Simulation summary

formula; space group; case; theory; remark; result
ZrNiCuAl; F-43m; -; HISS; -; density of states within about 0.4 eV of the Fermi level 0.296 states/eV per atom
NbFeF6; Fm-3m; FM ordering; MS0; -; "density of states within about 0.4 eV of the Fermi level 0.588 states/eV per atom; spin polarisation near the Fermi level -100 %; largest spin moment on one atom 3.728 μB"
CdNiPtTi; I-4m2; -; AM05; -; density of states within about 0.4 eV of the Fermi level 0.758 states/eV per atom
Y2RuIr3Si4; C222; Sb substituting for Si (site 2 of 3), 1 in 12; GGA-PBEsol; -; density of states within about 0.4 eV of the Fermi level 0.464 states/eV per atom
Zn5Pt6Zr; C2/m; neutral vacant zinc site (site 2 of 3), supercell of 36 atoms; r²SCAN+SOC; -; density of states within about 0.4 eV of the Fermi level 0.256 states/eV per atom
AlIn2Te4; I-42m; germanium atom occupying an indium lattice site, on 1 of 8 sublattice sites; r²SCAN; doubtful: it relaxed to a cell whose proportions differ from the given one's by over 8%; density of states within about 0.4 eV of the Fermi level 0.265 states/eV per atom
Cu3Ni2Ba; Cmcm; -; BEEF-vdW; -; density of states within about 0.4 eV of the Fermi level 0.735 states/eV per atom
Al5Mo; R-3c; cadmium atom occupying a molybdenum lattice site, on 1 of 8 sublattice sites; HSE06; -; density of states within about 0.4 eV of the Fermi level 0.261 states/eV per atom
ordered LaGe0.25Si0.75; Pmm2; -; r²SCAN; -; density of states within about 0.4 eV of the Fermi level 0.768 states/eV per atom
Ga2InZn3Co8Ti2; I4/mmm; keeping the Ti2Rh8Zn3InGa2 lattice; r²SCAN; -; density of states within about 0.4 eV of the Fermi level 0.578 states/eV per atom
Y2ScZn6Al6; Fmmm; -; GGA-PBEsol; -; "density of states within about 0.4 eV of the Fermi level 0.285 states/eV per atom; shear modulus (Hill average) 54.55 GPa; Young's modulus (Hill average) 136.1 GPa; Poisson's ratio (Hill average) 0.247; longitudinal speed of sound in a polycrystal 5.754 km/s; transverse speed of sound in a polycrystal 3.333 km/s"
tungsten dioxide; Pbca; -; r²SCAN; -; density of states within about 0.4 eV of the Fermi level 0.313 states/eV per atom
1T-ZrTe2; P-3m1; Rh substituting for Zr, 1 in 9; HSE06+D3(BJ); -; density of states within about 0.4 eV of the Fermi level 0.163 states/eV per atom
Ga5Ba6O; R-3c; neutral vacant gallium site (4-fold site), supercell of 24 atoms; HISS; doubtful: the average over energy may be far from the value at the Fermi level itself, and can even change the other way; density of states within about 0.4 eV of the Fermi level 0.469 states/eV per atom
ZnPt2Y; P4/mmm; -; HSE06; -; density of states within about 0.4 eV of the Fermi level 0.191 states/eV per atom
CrHf3Ta2N6; C2/m; -; LDA; -; density of states within about 0.4 eV of the Fermi level 0.397 states/eV per atom
Hf4GaSe8; F-43m; -; LDA; -; density of states within about 0.4 eV of the Fermi level 0.451 states/eV per atom
MnCo2In; Fm-3m; -; GGA-PBEsol; -; "density of states within about 0.4 eV of the Fermi level 0.959 states/eV per atom; spin polarisation near the Fermi level 22.65 %; largest spin moment on one atom 2.885 μB; magnetocrystalline anisotropy (positive for an easy axis) 0.000 meV/atom; magnetocrystalline anisotropy per volume (positive for an easy axis) 0.000 MJ/m³; orbital moment of the most magnetic element 0.022 μB"
AlGa7N5As3; Cm; neutral vacant arsenic site (site 3 of 3), supercell of 32 atoms; LDA; -; density of states within about 0.4 eV of the Fermi level 0.133 states/eV per atom
Sc10Sb3As5Te2; Amm2; -; r²SCAN-L; -; density of states within about 0.4 eV of the Fermi level 0.286 states/eV per atom
PdRuYLa; F-43m; -; HSE06; -; density of states within about 0.4 eV of the Fermi level 0.435 states/eV per atom
AlPtIr2Mo12; Pmm2; neutral vacant molybdenum site (next to 2 Ir, 10 Mo and 2 Pt), supercell of 32 atoms; GGA-PBEsol; -; density of states within about 0.4 eV of the Fermi level 0.864 states/eV per atom
Cr6W7; R-3m; -; r²SCAN; -; density of states within about 0.4 eV of the Fermi level 0.950 states/eV per atom
Mo2ScB6; P6/mmm; -; HSE12; -; "density of states within about 0.4 eV of the Fermi level 0.299 states/eV per atom; shear modulus (Hill average) 215.4 GPa; Young's modulus (Hill average) 518.5 GPa; elastic constant C11 640.2 GPa; elastic constant C12 111.1 GPa; elastic constant C13 180.7 GPa"
CoPdGe2; Pmc21; 1 + 1 superlattice; HISS; -; density of states within about 0.4 eV of the Fermi level 0.146 states/eV per atom
In7As3Sb4; C2/m; -; r²SCAN+SOC; -; density of states within about 0.4 eV of the Fermi level 0.473 states/eV per atom
BaMoWO6; P-31c; -; MVS; -; "density of states within about 0.4 eV of the Fermi level 0.292 states/eV per atom; spin polarisation near the Fermi level 99.86 %; largest spin moment on one atom 1.614 μB"
NiPtMo4; P2/m; -; GGA-PBEsol; -; density of states within about 0.4 eV of the Fermi level 0.797 states/eV per atom
Ag3Te; C2/m; -; r²SCAN; -; density of states within about 0.4 eV of the Fermi level 0.201 states/eV per atom
paramontroseite vanadium dioxide; -; (001) biaxial strain, ε = +2%; r²SCAN; -; "density of states within about 0.4 eV of the Fermi level 0.451 states/eV per atom; spin polarisation near the Fermi level 99.97 %; largest spin moment on one atom 0.938 μB; energy relative to the unstrained cell 5.081 meV/atom; mean in-plane stress, positive in tension 3.969 GPa"
Pt4NiCo3Fe4; Imm2; -; GGA-PBEsol; -; "density of states within about 0.4 eV of the Fermi level 0.706 states/eV per atom; spin polarisation near the Fermi level -41.30 %; largest spin moment on one atom 2.877 μB; energy of mixing from FeCoPt and FeNiPt in the P63/mmc structure -0.682 meV/atom"
Zn2MgSe3; P-3m1; -; TPSS; -; density of states within about 0.4 eV of the Fermi level 0.246 states/eV per atom